{"formula": "β-SrCN2", "sg": "R-3m", "xc": "vdW-DF-cx", "enthalpy of formation [eV atom⁻¹]": -0.9, "measured": "SrCN2 (phase not stated): formation enthalpy = -72.5 kcal/mol (298 K)"}
{"formula": "Bi2Se3/SnS2 heterobilayer", "xc": "r2SCAN+rVV10 with HSE06 band edges", "CBO (Bi2Se3 relative to SnS2) [eV]": -0.518}
{"formula": "Y4In3GaSe2", "sg": "Pm", "case": "+2.4% uniaxial strain along [010]", "xc": "DFT-r2SCAN", "lowest ω_opt(Γ) (< 0 if imaginary) [1/cm]": 57.94}
{"formula": "KTbS2", "sg": "R-3m", "case": "interstitial H, in the growth that favours it most", "xc": "r2SCAN+rVV10 with HSE06 band edges", "defect formation energy at mid-gap [eV]": 1.68}